Computed values

## VTaO₄ (I4₁md, #109)
DFT-r2SCAN results
volume magnetization μ0M: 0.35 T
energy change from FM to the most stable non-FM ordering: 9 meV per magnetic atom

## Pd₃Ni₅ (P4/mmm, #123)
DFT-r2SCAN results
volume magnetization μ0M: 0.53 T
degree of spin polarisation at the Fermi energy: -69 %